Calculated properties

PBE predicts that InGaS3 in Cm, No. 8 has a unit-cell volume (Z = 2) of 252.3 Å³ and a volume per atom of 25.23 Å³.

HSE06 predicts that K2CuSb in Cmcm, No. 63 has a unit-cell volume of 528.4 Å³ and a number of formula units Z of 4.

rMS-RPBEl predicts that TiNbPd2 in P4/mmm has a unit-cell volume of 62.65 Å³, a number of atoms in the cell of 4 and a volume per atom of 15.66 Å³.

HSE06 predicts that RaPbSe2 in R-3m has a unit-cell volume (hexagonal axes, 12 atoms) of 412.3 Å³ and a volume per atom of 34.36 Å³.

PET-OMAD-S (machine-learned potential) predicts that In3AlAs4 in Pmm2, No. 25 has a unit-cell volume of 214.3 Å³ and a number of atoms in the cell of 8.

PBEsol predicts that SrAl2TiO6 in I-42m, No. 121 has a unit-cell volume of 196.7 Å³, a number of atoms in the cell of 20 and a volume per atom of 9.833 Å³.

MACE-MPA-0 (machine-learned potential) gives Zn4Se5O3 in P-43m, No. 215 a unit-cell volume (Z = 1) of 207.7 Å³.

PBE gives GeSb2STe3 in Imm2 a unit-cell volume (Z = 2) of 438.9 Å³ and a volume per atom of 31.35 Å³.

r2SCAN+rVV10 predicts that TiNiCuAl in P-3m1, No. 164 has a unit-cell volume (8 atoms) of 106.8 Å³.

PET-MAD-S 1.6+D3(BJ) (machine-learned potential) predicts that cubic CsSnBr3 in Pm-3m has a unit-cell volume (5 atoms) of 193.9 Å³ and a volume per atom of 38.78 Å³.

r2SCAN predicts that PrCu2Ga in Fm-3m, No. 225 has a unit-cell volume (Z = 4) of 286.4 Å³.

r2SCAN gives KIrS2 in P3m1, No. 156 a unit-cell volume of 87.57 Å³ and a number of atoms in the cell of 4.

r2SCAN gives NaSbAsF7 in P1, No. 1 a unit-cell volume (10 atoms) of 159.6 Å³.

LDA predicts that SnGe2 in P3m1, No. 156 has a unit-cell volume of 152.8 Å³ and a number of atoms in the cell of 6.

PBE gives InGaO3 in R-3, No. 148 a unit-cell volume (hexagonal axes) of 347.6 Å³ and a number of atoms in the cell of 30.

r2SCAN gives CoNi6Sb in P4/mmm, No. 123 a unit-cell volume (Z = 1) of 93.04 Å³.